DFT results

According to r2SCAN+rVV10, non-crystalline Si₆₆N₃₄ (at.%, mass density 2.551 g cm⁻³) (remark: a learned potential made the glass) has a constant-volume specific heat (harmonic approximation, 500 K) of 0.901 J/g·K and a constant-volume specific heat (harmonic approximation, 600 K) of 0.945 J/g·K.

At the DFT-r2SCAN level, orthorhombic Sc₄PtSnO in Cmcm, #63 shows a mean Bader charge on scandium atoms of 1.56 e, a mean Bader charge on platinum atoms of -2.68 e, a mean Bader charge on tin atoms of -2.06 e and a mean Bader charge on oxygen atoms of -1.51 e.

At the GFN1-xTB (tight binding) level, δ′-Ti₂N (under biaxial strain of -1% in the (100) plane) shows a strain energy Es of 0.986 meV per atom and an average in-plane normal stress (+ tensile, − compressive) of -1.636 GPa.

According to DFT-r2SCAN, the point defect Se_As (next to 3 Al and 1 Ga) in trigonal GaAl₅As₃Sb₃ in P3m1, #156 (substituted fraction x = 1/12) has a lattice constant a of 4.210 angstrom, a cell length c of 20.52 angstrom, an average bond length at the dopant site (4 nearest neighbors) of 2.633 angstrom and a per-atom volume change ΔV/V0 of 0.552 %.

According to DFT-r2SCAN, monoclinic Y₂IrCu₂ in C2/c, #15 has a closest Cu–Cu contact distance of 2.48 angstrom, an Ir–Cu nearest-neighbor distance of 2.62 angstrom and an Y–Cu nearest-neighbor distance of 2.86 angstrom.

At the DFT-r2SCAN level, WMo2 in Cmcm shows a reflectivity (450 nm) of 59 %, a reflectivity (550 nm) of 57 %, a reflectivity (633 nm) of 58 % and a reflectivity (650 nm) of 58 %.

According to r2SCAN+U, K2Ni3F8 in P21/c has a heat of formation of -2.52 eV atom⁻¹.

At the DFT-r2SCAN level, trigonal ScAgAu₂Al₂ in P3̄m1, #164 shows an average Bader volume of Sc of 11.1 Å^3, an average Bader volume of Ag of 18.4 Å^3, an average Bader volume of Au of 28.6 Å^3 and an average Bader volume of Al of 8.7 Å^3.

According to r2SCAN+U, trigonal Cs₂UCl₆ in P3̄m1, #164 has a G-modulus of 7.1 GPa, a Young's modulus of elasticity of 18.3 GPa, a transverse contraction ratio of 0.28, a theoretical density of 3.95 g/cm3, a B of 13.9 GPa and an elastic anisotropy (universal index) of 0.22. In experiments on it, the density is 4.04 g/cm³ (x-rays).

At the r2SCAN+rVV10 level, CoPt2Te6 in P-31m shows a per-atom electron population of the occupied Te(5p) states of 4.1 and a tellurium 5p band centre (filled states only, Fermi level at zero) of -3.63 eV.

At the DFT-r2SCAN level, cubic UNi₄In in F4̄3m, #216 shows a plasma frequency of 2.05 eV, a r.m.s. Fermi speed of 1.56 ×10⁵ m/s and a ρλ of 20.6 ×10⁻¹⁶ Ω m².

At the r2SCAN+rVV10 level, C7H13Cl2N3O2 in P21 shows a per-atom electron population of the occupied C(2p) states of 2.6, an occupied C 2p band centre relative to the VBM of -5.19 eV, a per-atom electron population of the occupied H(1s) states of 0.6, an occupied H 1s band centre relative to the VBM of -5.99 eV, a per-atom electron population of the occupied O(2p) states of 4.4 and an occupied O 2p band centre relative to the VBM of -3.66 eV.